Simulation summary

- In2GeSe in I-42d, tetragonal: the study of doping limits (r2SCAN, against HSE06's band edges) n-type pinning energy below the CBM -0.756 eV, p-type pinning energy relative to the VBM 0.38 eV
- AgCuCdSnSe4 in I-4, tetragonal: the study of doping limits (r2SCAN, against HSE06's band edges) n-type pinning energy below the CBM -0.15 eV, p-type pinning energy relative to the VBM 0.35 eV